Ta2NiGe [P-1, no. 2] by DFT (r2SCAN) -> optical reflectivity R at 450 nm 48 %, optical reflectivity R at 550 nm 49 %, optical reflectivity R at 633 nm 52 %, optical reflectivity R at 650 nm 52 %
SrSc4Pd5 [P4/mmm, no. 123] by DFT (r2SCAN) -> optical reflectivity R at 450 nm 31 %, optical reflectivity R at 550 nm 44 %, optical reflectivity R at 633 nm 56 %, optical reflectivity R at 650 nm 60 %
NiCu6 [R-3m, no. 166] by DFT (r2SCAN) -> optical reflectivity R at 450 nm 62 %, optical reflectivity R at 550 nm 68 %, optical reflectivity R at 633 nm 72 %, optical reflectivity R at 650 nm 72 %
HgO [I4/mmm, no. 139] by DFT (r2SCAN) -> optical reflectivity R at 450 nm 26 %, optical reflectivity R at 550 nm 29 %, optical reflectivity R at 633 nm 29 %, optical reflectivity R at 650 nm 29 %